Computed values

At the r2SCAN + SOC level, p-type conduction in Ag<sub>2</sub>Sc<sub>2</sub>HfS<sub>6</sub> (space group P-31m, trigonal) (remark: The undoped crystal's own electrons and holes change the coefficient by 10 μV/K or more up to 10¹⁸ per cm³ at 900 K, and the second set's often at heavier doping and lower temperature too. Those values hang on the gap, and on giving electrons and holes the same relaxation time. r2SCAN usually makes a gap too narrow. HSE06 gives these bands a gap of 1.82 eV) shows a highest power factor over relaxation time (300 K) of 31 ×10¹⁰ W/(m K² s), a highest power factor over relaxation time (600 K) of 59 ×10¹⁰ W/(m K² s) and a highest power factor over relaxation time (900 K) of 85 ×10¹⁰ W/(m K² s).
At the r2SCAN + SOC level, p-type conduction in beta-beryllium oxide shows a highest power factor over relaxation time (300 K) of 17 ×10¹⁰ W/(m K² s), a highest power factor over relaxation time (600 K) of 45 ×10¹⁰ W/(m K² s) and a highest power factor over relaxation time (900 K) of 72 ×10¹⁰ W/(m K² s).
At the r2SCAN + SOC level, electrons in AlVO4 (space group Cmcm) shows a highest power factor over relaxation time (300 K) of 29 ×10¹⁰ W/(m K² s), a highest power factor over relaxation time (600 K) of 34 ×10¹⁰ W/(m K² s) and a highest power factor over relaxation time (900 K) of 30 ×10¹⁰ W/(m K² s).
At the r2SCAN + SOC level, mobile electrons in Sc<sub>2</sub>O<sub>2</sub>S (scandium oxysulfide) (space group P-3m1, trigonal) shows a highest power factor over relaxation time (300 K) of 7.7 ×10¹⁰ W/(m K² s), a highest power factor over relaxation time (600 K) of 21 ×10¹⁰ W/(m K² s) and a highest power factor over relaxation time (900 K) of 35 ×10¹⁰ W/(m K² s).
At the HSE06 + SOC level, electrons in Mg3TeO6 (space group R-3) shows a highest power factor over relaxation time (300 K) of 2.7 ×10¹⁰ W/(m K² s), a highest power factor over relaxation time (600 K) of 7.4 ×10¹⁰ W/(m K² s) and a highest power factor over relaxation time (900 K) of 13 ×10¹⁰ W/(m K² s).
According to HSE06 + SOC, electrons in Zn2TeSe (space group Cm) has a highest power factor over relaxation time (with a coefficient of at least 100 microvolt per K, 600 K) of 3.9 ×10¹⁰ W/(m K² s) and a highest power factor over relaxation time (with a coefficient of at least 100 microvolt per K, 900 K) of 7.6 ×10¹⁰ W/(m K² s).
According to HSE06 + SOC, p-type conduction in PbSnS<sub>3</sub> (space group Pnma, orthorhombic) has a highest power factor over relaxation time (300 K) of 7.7 ×10¹⁰ W/(m K² s), a highest power factor over relaxation time (600 K) of 16 ×10¹⁰ W/(m K² s) and a highest power factor over relaxation time (900 K) of 23 ×10¹⁰ W/(m K² s).
At the r2SCAN + SOC level, mobile electrons in BZT (barium zinc tantalate) shows a highest power factor over relaxation time (with a coefficient of at least 100 microvolt per K, 300 K) of 5.3 ×10¹⁰ W/(m K² s).
According to r2SCAN + SOC, mobile electrons in Ge<sub>4</sub>TeSe<sub>3</sub> (space group R3m, rhombohedral) (remark: The undoped crystal's own electrons and holes change the coefficient by 10 μV/K or more up to 10¹⁸ per cm³ at 300 K, up to 10¹⁹ at 600 K and up to 10²⁰ at 900 K, and the second set's often at heavier doping and lower temperature too. Those values hang on the gap, and on giving electrons and holes the same relaxation time. r2SCAN usually makes a gap too narrow. HSE06 gives these bands a gap of 0.21 eV) has a highest power factor over relaxation time (with a coefficient of at least 100 microvolt per K, 300 K) of 4.3 ×10¹⁰ W/(m K² s), a highest power factor over relaxation time (with a coefficient of at least 100 microvolt per K, 600 K) of 21 ×10¹⁰ W/(m K² s) and a highest power factor over relaxation time (with a coefficient of at least 100 microvolt per K, 900 K) of 57 ×10¹⁰ W/(m K² s).
According to HSE06 + SOC, holes in Sr2Hf3O8 (space group C2/m) has a highest power factor over relaxation time (300 K) of 12 ×10¹⁰ W/(m K² s), a highest power factor over relaxation time (600 K) of 18 ×10¹⁰ W/(m K² s) and a highest power factor over relaxation time (900 K) of 20 ×10¹⁰ W/(m K² s).
At the HSE06 + SOC level, electrons in Cd2OS (space group Cmc21) shows a highest power factor over relaxation time (300 K) of 1.6 ×10¹⁰ W/(m K² s), a highest power factor over relaxation time (600 K) of 4.3 ×10¹⁰ W/(m K² s) and a highest power factor over relaxation time (900 K) of 7.8 ×10¹⁰ W/(m K² s).
According to r2SCAN + SOC, p-type conduction in BiScTe<sub>3</sub> (space group R3m, rhombohedral) (remark: The undoped crystal's own electrons and holes change the coefficient by 10 μV/K or more up to 10¹⁹ per cm³ at 300 K, up to 10¹⁹ at 600 K and up to 10²⁰ at 900 K, and the second set's often at heavier doping and lower temperature too. Those values hang on the gap, and on giving electrons and holes the same relaxation time. r2SCAN usually makes a gap too narrow. HSE06 gives these bands a gap of 0.02 eV) has a highest power factor over relaxation time (with a coefficient of at least 100 microvolt per K, 600 K) of 16 ×10¹⁰ W/(m K² s).
At the HSE06 + SOC level, p-type conduction in Sb<sub>2</sub>AsS<sub>2</sub> (space group C2/m, monoclinic) shows a highest power factor over relaxation time (300 K) of 2.3 ×10¹⁰ W/(m K² s), a highest power factor over relaxation time (600 K) of 6.6 ×10¹⁰ W/(m K² s) and a highest power factor over relaxation time (900 K) of 13 ×10¹⁰ W/(m K² s).
According to r2SCAN + SOC, mobile electrons in benitoite-type BaSi<sub>4</sub>O<sub>9</sub> has a highest power factor over relaxation time (with a coefficient of at least 100 microvolt per K, 600 K) of 9.3 ×10¹⁰ W/(m K² s) and a highest power factor over relaxation time (with a coefficient of at least 100 microvolt per K, 900 K) of 20 ×10¹⁰ W/(m K² s).
At the r2SCAN + SOC level, mobile electrons in Cu<sub>2</sub>ZnSnSe<sub>3</sub>S (space group Cm, monoclinic) (remark: The undoped crystal's own electrons and holes change the coefficient by 10 μV/K or more up to 10¹⁸ per cm³ at 300 K, up to 10¹⁹ at 600 K and up to 10¹⁹ at 900 K, and the second set's often at heavier doping and lower temperature too. Those values hang on the gap, and on giving electrons and holes the same relaxation time. r2SCAN usually makes a gap too narrow. HSE06 gives these bands a gap of 0.68 eV) shows a highest power factor over relaxation time (with a coefficient of at least 100 microvolt per K, 600 K) of 12 ×10¹⁰ W/(m K² s).
According to HSE06 + SOC, mobile electrons in rock salt barium selenide (space group Fm-3m, cubic) has a highest power factor over relaxation time (300 K) of 10 ×10¹⁰ W/(m K² s), a highest power factor over relaxation time (600 K) of 29 ×10¹⁰ W/(m K² s) and a highest power factor over relaxation time (900 K) of 52 ×10¹⁰ W/(m K² s).